DFT results

Within SevenNet-0 (machine-learned potential), γ-yttrium disilicate is found to have a formation energy of -3.26 eV per atom.

zinc aluminum selenide in I-42m (+2% equibiaxial strain in (110)) was studied in HISS, where its minimum optical phonon frequency ω_min at the Γ point (imaginary modes negative) equals 94.46 cm^-1.

Pd2PtSn in F-43m was studied in r2SCAN, where its formation energy equals -0.42 eV per atom.

Bi2ClScSe4 in C2/m was studied in AMSET without the carriers' screening of phonons (r2SCAN's bands fitted to HSE06's, with spin-orbit coupling), where its μe (AMSET, 300 K) equals 49 cm²/(V s), its maximum n-type power factor at 300 K (AMSET) equals 1.7 μW/(cm K²), its S (AMSET, ne = 10¹⁹ cm⁻³, T = 300 K) equals -161 μV/K, its peak n-type ZT at 300 K with an assumed lattice thermal conductivity equals 0.05, its μe (AMSET, 300 K, second-best axis) equals 44 cm²/(V s) and its electron POP scattering rate at 300 K (undoped crystal) equals 106.9 per ps.

Within r2SCAN with spin–orbit coupling, mobile electrons in K3O8V2Y in P-3m1 is found to have a thermopower at 600 K for a doping level of 1e+18 cm⁻³ of -722 μV/K, a thermopower at 600 K for a doping level of 1e+19 cm⁻³ of -524 μV/K, a thermopower at 600 K for a doping level of 1e+20 cm⁻³ of -328 μV/K and a thermopower at 600 K for a doping level of 1e+21 cm⁻³ of -149 μV/K.

Within HSE06+D3, Ca2Ga2S4Se in P-3m1 is found to have a calculated Eg^dir of 1.17 eV, a calculated E_gap with SO coupling of 1.05 eV, a density of 3.52 g/cm³ and a signed distance to the hull of all other phases (positive above) of 119 meV/atom.

Within SevenNet-0 (machine-learned potential), CdAl4Sb4S in R3m is found to have a minimum optical phonon frequency ω_min at the Γ point (imaginary modes negative) of 29.49 cm^-1.

Within r2SCAN+U+rVV10, Cl8Ge2MnTl in P-1 is found to have a total magnetic moment per atom of 0.00 μB/atom.

Within r2SCAN+rVV10, the (110) surface of In9Rh4Sc11 in Cmmm is found to have a specific surface energy of 1.43 J/m2.

Sr8Co3MnGa4As4O12 in P-42m was studied in PBEsol, where its G equals 61 GPa and its Young's modulus (Y) equals 152 GPa.

Within PBE0, a neutral O vacancy (5-fold site) in Ba2CuWO6 in I4/mmm (30-atom cell) is found to have a net spin magnetization integrated over the cell of 1 Bohr magnetons and a maximum local spin moment of 0.380 Bohr magnetons.

KSe2V in R-3m was studied in r2SCAN, where its density-of-states mass of conduction electrons equals 4.9 m0, its NC (300 K) equals 2.8e+20 cm⁻³, its separation between the lowest conduction band and the next one of the same spin equals 1.44 eV, its opposite-spin CB edge relative to the overall CB minimum equals 1.00 eV, its hole mass equals 2.2 m0 and its valence-band density-of-states effective mass equals 4.4 m0.

Ga2S4Te in I4/m (at 600 kelvin) was studied in r2SCAN+rVV10, where its frequency ω at which the normalized cumulative κL reaches 50% equals 48 cm^-1 and its frequency ω at which the normalized cumulative κL reaches 90% equals 121 cm^-1.

Within r2SCAN, Ca2O8Tc3 in C2/m is found to have a density-of-states mass of conduction electrons of 11 m0, a NC (300 K) of 9.6e+20 cm⁻³, a separation between the lowest conduction band and the next one of the same spin of 0.00 eV, a hole mass of 13 m0, a valence-band density-of-states effective mass of 12 m0 and an effective valence band density of states (300 K) of 1.1e+21 cm⁻³.

K4BaSi3O9 in Ama2 was studied in r2SCAN, where its high-frequency dielectric constant equals 2.57, its ε0 − ε∞ equals 5.69, its optical index n equals 1.60, its birefringence equals 0.005, its R (below Eg) equals 0.054 and its αel equals 22.2 Å³ per formula unit.

Within r2SCAN and r2SCAN+rVV10, As2CdK4 in R-3m is found to have a static dielectric constant of 7.7.

Within r2SCAN, WO2(SeO3) in Cc is found to have a most intense Raman peak of 54 cm^-1, a percent of the area under the Raman spectrum due to the strongest band of 24, a Raman efficiency dS/dΩ of the most intense line of 1400 ×10⁻⁹ per cm per sr, a total Raman efficiency S_tot of 5600 ×10⁻⁹ per cm per sr and an average ion-clamped dielectric constant of 4.42.

Ge2PbSi4Sn5 in P1 was studied in HSE06, where its orientationally averaged effective hole mass (harmonic average) equals 0.057 m0 and its alloy formation enthalpy from the Imm2 parent compounds Sn3Si2Ge and Pb3Si2Ge equals 6.916 meV/atom.

Within r2SCAN+U, the (011) surface of NaFeF3 in Cmcm (ending in F over F and F, from the bulk band edges) is found to have a conduction band minimum below the vacuum level of 2.72 eV.

Within HSE06, Ta4Au in I4/m is found to have a formation energy of -0.04 eV per atom.

Within r2SCAN+rVV10 with HSE06 band edges, Rh(001) on top of LaScO3(100) is found to have an electron barrier height of 2.64 eV.

Within r2SCAN with spin–orbit coupling, Cu2O5Sr2 in Pbam (remark: The undoped crystal's own electrons and holes change the coefficient by 10 μV/K or more up to 10²¹ per cm³ at 300 K, up to 10²¹ at 600 K and up to 10²¹ at 900 K, and the second set's often at heavier doping and lower temperature too. Those values, of which some even have their sign reversed, hang on the overlap, and on giving electrons and holes the same relaxation time. r2SCAN can close a real gap) is found to have an undoped thermopower at 300 K with ∇T along a of 32 μV/K, an undoped thermopower at 600 K with ∇T along a of 41 μV/K, an undoped thermopower at 900 K with ∇T along a of 37 μV/K, an intrinsic Seebeck coefficient along the b axis at 300 K of 16 μV/K, an intrinsic Seebeck coefficient along the b axis at 600 K of 55 μV/K and an intrinsic Seebeck coefficient along the b axis at 900 K of 74 μV/K.

Cl4HMn in C2/c was studied in r2SCAN+U+rVV10 shifted to the HSE06 gap, where its static index of refraction (electronic only) equals 1.93, its high-frequency dielectric constant equals 3.73, its refractive index at 589 nm equals 2.00, its long-wavelength Δn equals 0.291, its double refraction for 589 nm light equals 0.618 and its photon energy at which the direct absorption coefficient reaches 1 μm⁻¹ equals 1.82 eV.

Within r2SCAN, Ti4In2C in I41/amd is found to have an electronic DOS at the Fermi energy of 0.41 per eV per atom.